Formula, Space group, System, Theory, Remark, Result, lab value
monoclinic ZrAgTlTe₃, P2₁/m, -, r2SCAN+rVV10, -, average volume of thallium atoms by Bader partitioning 30.5 Å³; average volume of silver atoms by Bader partitioning 20.6 Å³; average volume of zirconium atoms by Bader partitioning 15.1 Å³; average volume of tellurium atoms by Bader partitioning 37.6 Å³, -
xanthiosite (Ni₃As₂O₈), -, -, r2SCAN+U, -, maximum local moment m_max 1.71 Bohr magnetons; Js 0.00 T; FM stabilisation energy against the most favourable competing order -8 meV per magnetic atom, -
tetragonal AlRu₅Ti₂B₂, P4/mbm, -, r²SCAN, -, maximum ρλ over the transport axes 24.0 ×10⁻¹⁶ Ω m², -
triclinic InMnO₃, P-1, -, r2SCAN+U, -, bulk modulus B0 164 GPa, -
NdCrO4, I41/amd, -, r2SCAN+U, -, Néel temperature excluding 4f moments 25 K; mean-field ordering temperature excluding 4f moments 35 K; θCW without 4f moments -45 K; total magnon bandwidth W_mag 18 meV; maximum magnon velocity 8.1 km/s, -
ScTaP, Pnma, -, r²SCAN, -, DOS(EF) 0.39 per eV per atom, -
tetragonal HgCuAgF₆, P4₂nm, -, r2SCAN shifted to the HSE06 gap, -, calculated absorption onset relative to the band gap 0.02 eV; photon energy hν at the 10 per micron onset of direct absorption 0.83 eV; direct absorption coefficient at 589 nm 8.0 per μm; η_max of an ideal 0.5 μm thick solar cell (direct transitions only) 24.7 %, -
BaMgO2, P4/nmm, -, MACE-MPA-0 (machine-learned potential), -, frequency of the lowest Γ-point optical mode (negative values denote imaginary frequencies) 75.71 1/cm, -
cubic In₂RhPd, Fm-3m, -, GGA-PBEsol, -, frequency of the lowest Γ-point optical mode (negative values denote imaginary frequencies) 105.3 1/cm, -
tetragonal Ga₂Mo₂Hf, P4/mbm, -, r²SCAN, -, magnitude of the Mo quadrupole coupling constant 3.10 MHz; highest nuclear quadrupole resonance frequency of molybdenum 0.894 MHz; Ga-site Vzz -1.22 ×10²¹ V/m²; asymmetry parameter η of the Ga EFG tensor 0.34; magnitude of the Ga quadrupole coupling constant 5.04 MHz; highest nuclear quadrupole resonance frequency of gallium 2.57 MHz, -
NASICON-type PbTi₄P₆O₂₄, -, -, r2SCAN + SOC, -, hole-band spin splitting 0.00 meV; spin-splitting parameter α of the valence band 0.00 eV Å; spin splitting ΔCB 0.00 meV; linear spin-splitting coefficient of the conduction band 0.00 eV Å, -
rhombohedral Nb₂ScN₃, R-3m, -, r²SCAN, -, cell volume per atom 10.7 Å³ per atom, -
monoclinic Na₆Cl₅F, C2/m, -, r²SCAN, -, F-site Vzz 0.027 ×10²¹ V/m²; asymmetry parameter η of the F EFG tensor 1, -
rhombohedral Pb₃MgS₄, R-3m, -, BEEF-vdW, doubtful: it includes the strain energy of another functional's geometry, formation energy -0.80 eV/atom, -
monoclinic In₂S₃, P2₁/m, -, r2SCAN shifted to the HSE06 gap, -, n∞ 2.41; high-frequency dielectric constant ε∞ 5.82; n at 589 nm 2.58; birefringence in the long-wavelength limit 0.135; optical anisotropy Δn (589 nm) 0.170; photon energy hν at the 1 per micron onset of direct absorption 2.58 eV, "In2S3 (β, I41/amd): electronic permittivity 6.5 (300 K, n-type); In2S3 (γ, P-3m1): refractive index 3.06 (300 K, As-doped)"
tetragonal Pt₂Hf₂Ca, I4/mmm, -, r²SCAN, -, DOS at EF with SOC 0.36 per eV per atom; atomization energy per atom with SOC 5.83 eV/atom, -
monoclinic Cu₂ThK₂S₄, C2/m, -, PET-OMat-S+D3(BJ) (machine-learned potential), -, frequency of the lowest Γ-point optical mode (negative values denote imaginary frequencies) 74.77 1/cm, -
BaSr2As2, P-3m1, at 600 K, r2SCAN+rVV10, -, frequency at 50% cumulative lattice thermal conductivity for 100 nm grains 45 1/cm; frequency at 90% cumulative lattice thermal conductivity for 100 nm grains 130 1/cm, -
tetragonal AgCu₂Sb, P4/mmm, -, GGA-PBEsol, without LO-TO splitting, highest Γ-point phonon frequency 169 1/cm, -
monoclinic In₂HgTeSe₃, Cm, -, r2SCAN+D3(BJ), -, electron effective mass 0.12 m₀, -
Y4Ge3, I-43d, -, r²SCAN, -, λ_dip (reflectance) 420 nm; reflectivity at the dip 36 %, -
Rb2Li2NpTe4, C2/m, -, r2SCAN+rVV10, -, energy above the ground-state hull 2 meV atom⁻¹; cohesion energy 3.46 eV/atom; crystallographic density Dx 5.18 g cm⁻³; formation enthalpy with spin-orbit coupling -1.252 eV/atom, -
NaTlBa2Br6, R3, -, PET-OMat-S (machine-learned potential), -, single-crystal elastic constant C44 5.87 GPa; Voigt-Reuss-Hill Poisson ratio ν_VRH 0.362; longitudinal sound velocity vl (polycrystalline) 2.299 km/s; transverse sound velocity vt of the polycrystalline aggregate 1.068 km/s; Debye characteristic temperature from elastic data 103.3 K, -
Ta2NbC2, C2/c, -, r²SCAN, -, R at λ = 450 nm 49 %; R at λ = 550 nm 51 %; R at λ = 633 nm 52 %; R at λ = 650 nm 52 %, -
orthorhombic Zn₂MgS₃, Cmc2₁, -, ensemble Monte Carlo (on r2SCAN's valleys corrected by HSE06), -, (v_peak − vd(2E_peak))/v_peak for electrons 38 %; peak drift velocity vp of electrons 1.81 10⁷ cm/s; electric field to reach 90% of the maximum electron drift velocity 71 kV/cm; Monte Carlo electron mobility along the field 410 cm2/V·s; electron peak-velocity field 92 kV/cm; average carrier energy for electrons under a 100 kV/cm applied field 0.377 eV, -
monoclinic SnCr₂Tl₂Se₆, C2/m, -, r2SCAN+rVV10, -, energy above the ground-state hull 0.0 meV atom⁻¹; cohesion energy 3.55 eV/atom; crystallographic density Dx 6.49 g cm⁻³; formation enthalpy with spin-orbit coupling -0.628 eV/atom, -
monoclinic PtMnNi₂O₈, P2/m, for T = 300 K, r2SCAN+U, -, median heat-carrier speed in the least thermally conductive direction 2.0 km/s; median heat-carrier lifetime in the least thermally conductive direction 11 ps, -
FeV(P2O7)2, P1, -, r2SCAN+U, -, bulk modulus B0 66 GPa, -
tetragonal Cu₂Mg₂Y, I4/mmm, -, r²SCAN, -, "ħω_p (intraband, unscreened) 6.29 eV; smallest principal Drude plasma energy ħω_p 6.15 eV; ħω of the lowest plasmon 11.56 eV; plasmonic quality factor −ε1/ε2 at 633 nm 0.83; percentage of solar radiation absorbed by an opaque slab 27 %; visible light transmission (VLT) through a 10 nm film 37 %", -
rhombohedral Cu₃PmS₃, R-3, -, r²SCAN, -, minimum copper–sulfur bond distance d_min 2.32 Å; minimum promethium–sulfur bond distance d_min 2.82 Å, -
monoclinic PbAgICl₂, P2₁/m, -, r2SCAN+rVV10, -, effective mass of holes in the b direction 0.36 m₀; hole effective mass along a 1.0 m₀, -
tetragonal C₁₂H₃₆Br₂P₄Tc, I-42m, -, HSE, -, calculated energy gap 1.88 eV, -